According to HSE12s, GaSb3As4 [P-3m1] has a unit cell volume (8 atoms) of 185.2 Å³.

At the r2SCAN level, NiCu3 [P63/mmc] shows a unit cell volume of 89.20 Å³ and a number of formula units Z of 2.

At the HSE06+D3 level, Ti4Ni2O [Fd-3m] shows a unit-cell volume (112 atoms) of 1363 Å³ and a volume per atom of 12.17 Å³.

According to MACE-MPA-0 (machine-learned potential), PtPdSi2 [P2_1/m] has a volume of the conventional unit cell of 119.8 Å³ and a number of atoms in the cell of 8.

At the r2SCAN+rVV10 level, PtBi4 [I4_1/a] shows a unit-cell volume (Z = 4) of 574.2 Å³ and a volume per atom of 28.71 Å³.

According to PBEsol, Cu6Ge [R-3m] has a volume of the unit cell (hexagonal axes) of 249.9 Å³ and a number of atoms in the cell of 21.

According to PBEsol, Zr4AlIn [Cm] has a cell volume of 998.3 Å³, a number of formula units Z of 8 and a volume per atom of 20.80 Å³.

At the r2SCAN level, Y4Ti4Sn3Ge [I4mm] (remark: doubtful) shows a cell volume V of 562.5 Å³ and a number of formula units Z of 2.

At the PET-OMat-S (machine-learned potential) level, PtPd2NiSiGe3 [Pm] shows a cell volume V (Z = 1) of 125.0 Å³.

According to MACE-MPA-0 (machine-learned potential), TlSbZr2O6 [Amm2] has a conventional cell volume of 302.2 Å³ and a number of atoms in the cell of 20.

At the PBEsol level, magnesium boron nitride [P4/mmm] shows a volume of the conventional unit cell (Z = 1) of 74.50 Å³ and a volume per atom of 10.64 Å³.

At the PBEsol level, CuAu-ordered InGaSb2 shows a cell volume V of 126.1 Å³ and a number of atoms in the cell of 4.

At the PBE0 level, Mn5Si3-type Zr5Si3 shows a volume of the conventional unit cell of 305.1 Å³ and a number of formula units Z of 2.

According to r2SCAN, TlLuF6 [R-3] has a unit cell volume (hexagonal axes, 24 atoms) of 410.2 Å³.

According to r2SCAN, Sc4TiNi5 [P4/mmm] has a volume of the unit cell of 151.5 Å³ and a number of formula units Z of 1.

At the r2SCAN+rVV10 level, SnTaSe2 [P-6m2] shows a unit cell volume of 93.04 Å³ and a number of atoms in the cell of 4.